{"formula": "In2AlGaN2As2", "sg": "Pc", "case": "2 + 2 superlattice", "xc": "DFT-r2SCAN", "electronic density of states near the Fermi level (within about 0.4 eV) [states/eV per atom]": 0.077}
{"formula": "Nb3PdO8", "sg": "Cm", "xc": "r2SCAN+rVV10", "electronic density of states near the Fermi level (within about 0.4 eV) [states/eV per atom]": 0.227}
{"formula": "Nb2Mo6CN7", "sg": "P3m1", "xc": "DFT-PBEsol", "electronic density of states near the Fermi level (within about 0.4 eV) [states/eV per atom]": 0.325, "VRH shear modulus G [GPa]": 246.9, "Young's modulus (Voigt–Reuss–Hill average) [GPa]": 605.4, "C11 [GPa]": 642.4, "C12 [GPa]": 197.1, "C13 [GPa]": 210.6}
{"formula": "Pt3Au6ZnHg2", "sg": "Cmm2", "xc": "HSEsol", "electronic density of states near the Fermi level (within about 0.4 eV) [states/eV per atom]": 0.247}
{"formula": "Sb5GaP5As", "sg": "Pmm2", "xc": "DFT-r2SCAN", "electronic density of states near the Fermi level (within about 0.4 eV) [states/eV per atom]": 0.341}
{"formula": "Ag3Cl5", "sg": "C2/m", "xc": "r2SCAN+rVV10", "electronic density of states near the Fermi level (within about 0.4 eV) [states/eV per atom]": 0.380}
{"formula": "W3B2", "sg": "P4/mbm", "case": "neutral B vacancy, 30-atom cell", "xc": "DFT-r2SCAN", "electronic density of states near the Fermi level (within about 0.4 eV) [states/eV per atom]": 0.411}
{"formula": "TiCr2", "sg": "Fd-3m", "case": "La_Ti, 1 in 8", "xc": "MS1", "electronic density of states near the Fermi level (within about 0.4 eV) [states/eV per atom]": 0.761}
{"formula": "BaMgPdZn", "sg": "R3m", "case": "In_Mg, 1 in 8", "xc": "DFT-HSE06", "electronic density of states near the Fermi level (within about 0.4 eV) [states/eV per atom]": 0.469}
{"formula": "Nb2MoReTe8", "sg": "P3m1", "xc": "DFT (LDA)", "electronic density of states near the Fermi level (within about 0.4 eV) [states/eV per atom]": 0.622, "maximum spin magnetic moment on a single atom [Bohr magnetons]": 0.000}
{"formula": "V6AuSi", "sg": "Pm-3", "case": "Au_Si⁰, 32-atom cell", "xc": "r2SCAN+D3(BJ)", "electronic density of states near the Fermi level (within about 0.4 eV) [states/eV per atom]": 1.116, "cell spin magnetic moment [Bohr magnetons]": 0.000, "maximum spin magnetic moment on a single atom [Bohr magnetons]": 0.000}
{"formula": "CaMn4Al8", "sg": "Immm", "case": "V_Al⁰ (12-fold site), 26-atom cell", "xc": "DFT-HSE06", "electronic density of states near the Fermi level (within about 0.4 eV) [states/eV per atom]": 0.376, "spin polarization near the Fermi level [%]": -35.48, "cell spin magnetic moment [Bohr magnetons]": 25.91, "maximum spin magnetic moment on a single atom [Bohr magnetons]": 3.630}
{"formula": "Li2Au2Ni", "sg": "P4/mmm", "case": "1 + 1 superlattice", "xc": "BEEF-vdW", "remark": "doubtful: the average over energy may be far from the value at the Fermi level itself, and can even change the other way", "electronic density of states near the Fermi level (within about 0.4 eV) [states/eV per atom]": 0.546}
{"formula": "Mg3Y2Cu", "sg": "R-3m", "case": "Lu_Y, 1 in 8", "xc": "HISS", "electronic density of states near the Fermi level (within about 0.4 eV) [states/eV per atom]": 0.623}
{"formula": "K2LaRuO6", "sg": "Fm-3m", "xc": "DFT-PBEsol", "electronic density of states near the Fermi level (within about 0.4 eV) [states/eV per atom]": 0.469}
{"formula": "CaRhGeSi2", "sg": "I4mm", "xc": "LAK", "electronic density of states near the Fermi level (within about 0.4 eV) [states/eV per atom]": 0.350}
{"formula": "TiTaCo2Al4", "sg": "Pmm2", "case": "Co_Ta⁰, 32-atom cell", "xc": "r2SCAN+rVV10", "electronic density of states near the Fermi level (within about 0.4 eV) [states/eV per atom]": 0.510}
{"formula": "Ag3Al5", "sg": "P2/m", "case": "V_Al⁰ (next to 3 Ag and 9 Al), 32-atom cell", "xc": "r2SCAN+SOC", "electronic density of states near the Fermi level (within about 0.4 eV) [states/eV per atom]": 0.310}
{"formula": "YbPdCu4", "sg": "F-43m", "case": "Y_Yb, 1 in 4", "xc": "DFT-HSE06", "electronic density of states near the Fermi level (within about 0.4 eV) [states/eV per atom]": 0.305}
{"formula": "V3P", "sg": "Pm-3n", "case": "Cl_P, 1 in 8", "xc": "r2SCAN+SOC", "electronic density of states near the Fermi level (within about 0.4 eV) [states/eV per atom]": 0.545}
{"formula": "In3Ga3PSb5", "sg": "Pmm2", "case": "-3.6% biaxial strain in the (001) plane", "xc": "DFT-HSE06", "electronic density of states near the Fermi level (within about 0.4 eV) [states/eV per atom]": 0.276}
{"formula": "TaSn2Pt2Se10", "sg": "P-3m1", "case": "-0.8% uniaxial strain along [1-100]", "xc": "SCAN+rVV10", "electronic density of states near the Fermi level (within about 0.4 eV) [states/eV per atom]": 0.190}
{"formula": "Cr3Mo2WB6", "sg": "C2", "case": "on the lattice of Ta3Mo2WB6", "xc": "LAK", "electronic density of states near the Fermi level (within about 0.4 eV) [states/eV per atom]": 0.626}
{"formula": "Nb3Mo5", "sg": "Im-3m", "xc": "DFT-HSE06", "electronic density of states near the Fermi level (within about 0.4 eV) [states/eV per atom]": 0.486}